## rhombohedral CdTeF$_{6}$ (R$\bar{3}$)
r2SCAN results
E$_{form}$: -2.2 eV/atom

## monoclinic Pb$_{2}$Hg$_{2}$SSe$_{3}$ (Cm)
MACE-MPA-0 (machine-learned potential) results
remark: doubtful: it relaxed to a cell whose proportions differ from the given one's by over 8%
E$_{form}$: -0.3 eV/atom

## hexagonal hafnium germanide Hf$_{5}$Ge$_{3}$ (P6$_{3}$/mcm)
r2SCAN results
E$_{form}$: -0.7 eV/atom

## Rh3Ir4Pt2 (C2/m)
r2SCAN results
E$_{form}$: 0.0 eV/atom

## rhombohedral Cm$_{6}$ZrO$_{12}$ (R$\bar{3}$)
r2SCAN results
E$_{form}$: -3.4 eV/atom

## orthorhombic Mg-Zr-Ti-Pd compound Mg$_{3}$ZrTi$_{2}$Pd$_{6}$ (Immm)
PET-MAD-S 1.6 (machine-learned potential) results
E$_{form}$: -0.6 eV/atom

## orthorhombic Hf-Ta-W-Mo compound HfTaWMo (Pmmm)
r2SCAN results
E$_{form}$: 0.0 eV/atom

## tetragonal magnesium mercury selenide MgHgSe$_{2}$ (I$\bar{4}$2d)
r2SCAN results
E$_{form}$: -0.8 eV/atom